First-principles data

According to r²SCAN+rVV10 shifted to the HSE06 gap, trigonal FrI3Rb2 (P-3m1, no. 164) has a refractive index at 589 nm (E ⊥ c) of 1.74 and a refractive index at 589 nm for light polarized along c of 1.75.

At the SCAN level, orthorhombic CaGeHg (Pnma, no. 62) (remark: doubtful) shows a n(589 nm) of 4.005 and an extinction coefficient κ (λ = 589 nm) of 3.769.

At the r²SCAN+rVV10 shifted to the HSE06 gap level, Rb2K3AgBr6 (C2/m) shows a nb(589 nm) of 1.70, a real part of the refractive index at 589 nm with the electric field 50° off the a axis of 1.70 and an index of refraction at 589 nm for light polarized 30° from the c-axis of 1.71.

According to r²SCAN+rVV10 shifted to the HSE06 gap, trigonal MoSe2Te4W2 (P3m1, no. 156) has a refractive index at 589 nm (E ⊥ c) of 4.86 and a refractive index at 589 nm for light polarized along c of 3.72.

According to r²SCAN+rVV10 shifted to the HSE06 gap, tetragonal Cs2HgO2 (I4/mmm, no. 139) has a refractive index at 589 nm (E ⊥ c) of 1.77 and a refractive index at 589 nm for light polarized along c of 2.12.

According to r²SCAN+rVV10 shifted to the HSE06 gap, trigonal Cl6GaRbZr (P-31c, no. 163) has a refractive index at 589 nm (E ⊥ c) of 1.97 and a refractive index at 589 nm for light polarized along c of 1.81.

According to r²SCAN+rVV10 shifted to the HSE06 gap, tetragonal BrOYb (P4/nmm, no. 129) has a refractive index at 589 nm (E ⊥ c) of 2.07 and a refractive index at 589 nm for light polarized along c of 1.89.

At the r²SCAN shifted to the HSE06 gap level, rhombohedral Mg3O6W (R-3, no. 148) shows a refractive index at 589 nm (E ⊥ c) of 2.04 and a refractive index at 589 nm for light polarized along c of 2.02.

According to r²SCAN shifted to the HSE06 gap, tetragonal AsHNa2 (I4mm, no. 107) has a refractive index at 589 nm (E ⊥ c) of 2.56 and a refractive index at 589 nm for light polarized along c of 2.14.

At the r²SCAN shifted to the HSE06 gap level, RbYSiO4 (P21/m) shows a nb(589 nm) of 1.67, a n(589 nm) nearly ⊥ ab of 1.67 and a real part of the refractive index at 589 nm with the electric field 4° off the a axis of 1.71.

According to r²SCAN shifted to the HSE06 gap, monoclinic AgHfO5P (C2/c, no. 15) has a refractive index at 589 nm normal to the bc plane of 1.80, a nb(589 nm) of 1.85 and a refractive index at 589 nm for light polarized along c of 1.91.

According to r²SCAN+rVV10 shifted to the HSE06 gap, monoclinic Dy2NpS6Tl2 (C2/m, no. 12) has an index of refraction at 589 nm for light polarized 8° from the c-axis of 2.54, a refractive index at 589 nm nearly normal to the bc plane of 2.59 and a nb(589 nm) of 2.64.

At the r²SCAN shifted to the HSE06 gap level, orthorhombic HLiS (Ama2, no. 40) shows a n (E ∥ a, λ = 589 nm) of 1.76, a nb(589 nm) of 1.80 and a refractive index at 589 nm for light polarized along c of 1.80.

According to r²SCAN shifted to the HSE06 gap, NaScSiO4 (Pnma) has a n (E ∥ a, λ = 589 nm) of 1.75, a nb(589 nm) of 1.73 and a refractive index at 589 nm for light polarized along c of 1.71.

At the r²SCAN+rVV10 shifted to the HSE06 gap level, monoclinic Au2CuFrS2 (C2/m, no. 12) shows an index of refraction at 589 nm for light polarized 8° from the c-axis of 2.26, a refractive index at 589 nm nearly normal to the bc plane of 2.62 and a nb(589 nm) of 2.69.

According to r²SCAN+rVV10 shifted to the HSE06 gap, tetragonal Cl2GeI2K2 (I4/mmm, no. 139) has a refractive index at 589 nm (E ⊥ c) of 2.72 and a refractive index at 589 nm for light polarized along c of 2.32.